Simulation summary

At the r2SCAN+rVV10 level, PdMo6Te6 in C2 shows an E$_{form}$ of -0.2 eV/atom. At the r2SCAN meta-GGA level, MgCd5ZnTe7 in R3m shows a m$_h$* (harmonic average over directions) of 0.279 mₑ. At the DFT (PBEsol) level, YKPo₂ in P6₃/mmc shows a frequency of the lowest Γ-point optical mode (negative values denote imaginary frequencies) of 23.21 1/cm, a mean high-frequency relative permittivity of 8.190, an orientationally averaged refractive index in the long-wavelength limit of 2.862 and an extraordinary minus ordinary refractive index of -0.526. At the r2SCAN meta-GGA level, Sc$_5$Se$_6$ in C2/m shows a stiffness coefficient c$_{46}$ of 16.8 GPa.